First-principles data

Calculations on PbSnGe2Te4 (R3m) (temperature: 600, bands: hse06, carriers: electrons, doping: 19) with AMSET without the carriers' screening of phonons (r2SCAN's bands fitted to HSE06's, with spin-orbit coupling) yield a relative contribution of polar optical phonons to electron scattering in the pure crystal at 600 K of 82 %, a polar optical phonon scattering rate of electrons in the pure crystal at 600 K of 45.6 per ps, an n-type electrical conductivity from AMSET at a carrier density of 10¹⁹ cm⁻³ and T = 600 K of 245 S/cm and a Seebeck coefficient calculated with AMSET at 600 K and an electron concentration of 10¹⁹ cm⁻³ of -285 μV K⁻¹.